First-principles data

Formula	Symmetry	Method	Conventional cell volume (10 atoms) [Å³]
LiLaCdAs2	#164	r2SCAN	240.8